First-principles data

We ran DFT-r2SCAN on CdKGeO3F in P-6m2 (remark: doubtful) and found that its reciprocal of the direction-averaged inverse hole effective mass is 3.280 m_e.

We ran SevenNet-l3i5 (machine-learned potential) on KCs2OI in P4/mmm and found that its lowest zone-center optical phonon frequency (negative if imaginary) is 22.23 1/cm.

We ran r2SCAN+rVV10 on RhSeF in C2/m and found that its formation enthalpy is -1.11 eV per atom.

When Zn3(BO3)2 in P-1 is calculated with DFT-r2SCAN, the VB1–VB2 splitting is 0.05 eV.

We ran EAM (force field) on PdAgCo2 in P21/m (remark: without LO-TO splitting) and found that its ω_max(Γ) is 269 1/cm.

When C28H26N4NiO10 in P-1 is calculated with r2SCAN+rVV10, the 2p-projected electron count per N site in the occupied bands is 3.7, the N 2p-band center vs. VBM (occupied states) is -5.43 eV, the 1s-projected electron count per H site in the occupied bands is 0.6, the H 1s-band center vs. VBM (occupied states) is -6.83 eV, the 3d-projected electron count per Ni site in the occupied bands is 8.3 and the Ni 3d-band center vs. VBM (occupied states) is -1.48 eV.

We ran DFT-r2SCAN on Sr3Ga4Ge2 in C2/m and found that its avg. Bader charge (Sr) is 1.37 e, its avg. Bader charge (Ga) is -0.50 e and its avg. Bader charge (Ge) is -1.05 e.

When Hg2MgTe3 in Cc (T = 300 K) is calculated with r2SCAN+rVV10, the phonon thermal conductivity is 0.43 W/m-K, the lattice thermal conductivity without isotope scattering is 0.44 W/m-K, the phonon thermal conductivity κph in grains of size 100 nm is 0.34 W/m-K, the lattice contribution to the thermal diffusivity is 0.37 mm²/s, the volumetric heat capacity at constant volume is 1.17 MJ/(m³ K) and the anharmonic phonon linewidth as a percentage of phonon frequency (weighted by heat capacity) is 7.6.

We ran MACE-MPA-0 (machine-learned potential) on Au2AsBi in I-42d and found that its formation enthalpy is 0.08 eV per atom.

We ran DFT-HSE06 on LaMnSe3 in Pnma and found that its calculated energy gap for one spin direction is 1.10 eV.

When PuY2K2S6 in C2/m is calculated with DFT-HSE06, the calculated min. direct gap is 2.21 eV.

When AgCu4NiSn2 in Pm (-1% biaxial strain in the (010) plane) is calculated with SevenNet-0 (machine-learned potential), the E(ε) − E(0) is 0.968 meV atom⁻¹ and the average in-plane stress (σxx + σyy)/2 (tensile > 0) is -1.037 GPa.

When diffusion of interstitial As in PdLaAs in P63/mmc (path: the easiest) is calculated with r2SCAN on a learned potential's paths, the activation barrier for hopping is 0.48 eV.

We ran r2SCAN+rVV10 on Pt2SeS3 in C2/m and found that its u_rms(S) along a at 298 K is 0.092 angstrom, its rms displacement of S along the b axis at 298 K is 0.076 angstrom and its rms thermal displacement of S atoms parallel to c at 298 K is 0.080 angstrom.

We ran RPBE on a (010)-oriented surface of Ta3Y2Si4 in Pnma (slab: large) and found that its ΔE_O (RPBE) is -1.586 eV.

When MgIr2B2 in Fddd is calculated with DFT-r2SCAN, the avg. Bader charge (Mg) is 1.67 e, the avg. Bader charge (Ir) is -1.06 e and the avg. Bader charge (B) is 0.23 e.

When SrCa2P2 in P-3m1 is calculated with r2SCAN+rVV10, the convex hull distance ΔE_hull is 0.0 meV atom⁻¹, the E_coh is 4.04 eV per atom and the mass density is 2.69 g/cm^3.

We ran r2SCAN+D4 on Cu2BiSbS4 in P21/m and found that its formation enthalpy is -0.34 eV per atom.

We ran r2SCAN+rVV10 on Np2AgNa3Te6 in C2/m and found that its magnitude of the Np spin magnetic moment with spin-orbit coupling is 3.11 Bohr magnetons.

When ZnMgO2 in I-42d is calculated with r2SCAN+rVV10, the average volume per atom is 11.7 A^3/atom.

We ran r2SCAN+rVV10 on KMgBr3 in Pnma and found that its average volume per atom is 28.2 A^3/atom.

We ran HSE06+SOC on electrons as charge carriers in HgCu2SiSe4 in Pmn21 and found that its thermoelectric power (TEP) at 900 K with doping of 1e+18 per cubic centimetre is -381 uV/K, its thermoelectric power (TEP) at 900 K with doping of 1e+19 per cubic centimetre is -198 uV/K and its thermoelectric power (TEP) at 900 K with doping of 1e+20 per cubic centimetre is -82 uV/K.

We ran r2SCAN+rVV10 on a neutral v_Si center in SnHg2SiAs4 in I-4 (Si-rich growth conditions) and found that its energy of formation is 1.45 eV.

When CdBa2SbO6 in Fm-3m is calculated with DFT-r2SCAN, the mass density is 6.754 g/cm^3, the mean distance to the closest neighbouring atom is 2.203 angstrom, the unit-cell edge length a is 8.410 angstrom and the mean distance between the cadmium site and the 6 closest atoms is 2.226 angstrom.